DFT results

1. PdCuSi2 (space group P4/mmm, no. 123): PBEsol volume of the unit cell 52.98 Å³, number of formula units Z 1, volume per atom 13.25 Å³
2. Ni3BeZn2 (space group P-3m1): r2SCAN volume of the conventional unit cell (Z = 1) 64.50 Å³
3. Cs2BaCd2S4 (space group C2/m): PBEsol volume of the conventional unit cell (18 atoms) 559.2 Å³
4. MoReS2Te2 (space group P-6m2): PBE+D3(BJ) volume of the unit cell (Z = 1) 118.2 Å³, volume per atom 19.69 Å³
5. HfAg (space group P4/nmm, no. 129): MACE-MPA-0 (machine-learned potential) unit cell volume (4 atoms) 77.56 Å³, volume per atom 19.39 Å³
6. Nb2Mo5W (space group Immm, no. 71): PBEsol unit cell volume 253.6 Å³, number of formula units Z 2
7. VIrSi (space group F-43m, no. 216): r2SCAN unit cell volume (Z = 4) 186.4 Å³
8. BaCu3AsS (space group P3m1, no. 156): r2SCAN volume of the conventional unit cell 142.3 Å³, number of atoms in the cell 6
9. Cs2Al2SeS3 (space group Pm): rev-vdW-DF2 unit-cell volume (8 atoms) 282.1 Å³, volume per atom 35.27 Å³
10. La2Mn4AlGa3C2 (space group I4mm): MACE-MPA-0 (machine-learned potential) unit-cell volume 368.0 Å³, number of formula units Z 2
11. BaCu2O2 (space group I41/amd): PBEsol unit-cell volume (20 atoms) 320.4 Å³
12. simple cubic silicon: PET-OMAD-S (machine-learned potential) cell volume 15.81 Å³, number of atoms in the cell 1
13. Ca4HfAs4 (space group Cm, no. 8): r2SCAN volume of the unit cell (144 atoms) 3725 Å³, volume per atom 25.87 Å³
14. NbFeP (space group Pnma, no. 62): PBEsol cell volume (Z = 4) 148.9 Å³, volume per atom 12.41 Å³
15. Cu2CdGeS2Te2 (space group C2, no. 5): PET-OMat-S (machine-learned potential) volume of the conventional unit cell 395.9 Å³, number of formula units Z 2, volume per atom 24.74 Å³
16. CdAs (space group Pbca, no. 61): r2SCAN cell volume 383.4 Å³, number of formula units Z 8